Calculated properties

FeAlSi2 (space group Cmcm); r2SCAN; volume per atom 12.8 Å³ per atom
Ag2ZnGa3 (space group C2/m); r2SCAN; bulk modulus B_0 81 GPa
Ba3Pd2Ga2(100) (space group Immm), slab thickness = 8.7 Å; HSE06 (remark: doubtful: it includes the strain energy of another functional's geometry); γ_surf 0.56 J/m²
FeCo2 (space group P-3m1); r2SCAN; calculated electronic band gap 0.00 eV